Q: What does PBE give for CuAu-ordered Al0.5Ga0.5N?
A: The volume of the conventional unit cell is 44.78 Å³ and the number of atoms in the cell is 4.

Q: What does r2SCAN+rVV10 give for CoS2O6F2 (P-3)?
A: The volume of the conventional unit cell is 140.9 Å³ and the number of atoms in the cell is 11.

Q: What does r2SCAN+SOC give for InPd2Y2 (P4/mbm)?
A: The volume of the conventional unit cell is 219.7 Å³, the number of atoms in the cell is 10 and the volume per atom is 21.97 Å³.

Task: estimate the r2SCAN+rVV10 result for MgSb2S4 (Pnma).
Answer: volume of the conventional unit cell 634.8 Å³ and number of formula units Z 4

Q: What does PET-OMat-S+D3(BJ) (machine-learned potential) give for Al2InSeS2 (C2/m)?
A: The volume of the conventional unit cell (Z = 4) is 584.2 Å³ and the volume per atom is 24.34 Å³.

Task: estimate the r2SCAN result for VTlK2O4 (Pmmn).
Answer: volume of the conventional unit cell 294.1 Å³ and number of atoms in the cell 16

Q: What does r2SCAN give for silver aluminum disulfide (AgAlS2) (P3m1)?
A: The volume of the conventional unit cell (Z = 1) is 73.18 Å³.

Task: estimate the MACE-MPA-0 (machine-learned potential) result for CrHf2N (P6_3/mmc) (remark: not the ground state).
Answer: volume of the conventional unit cell (Z = 2) 120.9 Å³ and volume per atom 15.11 Å³

Task: estimate the AM05 result for hexagonal titanium diboride.
Answer: volume of the conventional unit cell 25.06 Å³ and number of atoms in the cell 3

Task: estimate the MACE-MPA-0 (machine-learned potential) result for FeIrSrB2 (I-4m2).
Answer: volume of the conventional unit cell (Z = 2) 159.7 Å³

Task: estimate the r2SCAN result for In3P2Sb (P-4m2).
Answer: volume of the conventional unit cell 343.9 Å³ and number of atoms in the cell 12

Task: estimate the AM05 result for antiperovskite Sr3PbO (Pm-3m).
Answer: volume of the conventional unit cell 136.2 Å³ and number of formula units Z 1

Task: estimate the r2SCAN result for CuY4La (P4/mmm).
Answer: volume of the conventional unit cell 179.2 Å³, number of formula units Z 1 and volume per atom 29.87 Å³

Q: What does PET-MAD-S 1.6+D3(BJ) (machine-learned potential) give for demicheleite-(Cl) (BiSCl) (Pnma)?
A: The volume of the conventional unit cell (12 atoms) is 309.0 Å³ and the volume per atom is 25.75 Å³.

Task: estimate the r2SCAN result for NbWCo2 (C2/m).
Answer: volume of the conventional unit cell 869.1 Å³ and number of formula units Z 16

Q: What does PBEsol give for MoGe2C3 (P63mc)?
A: The volume of the conventional unit cell is 146.1 Å³, the number of formula units Z is 2 and the volume per atom is 12.17 Å³.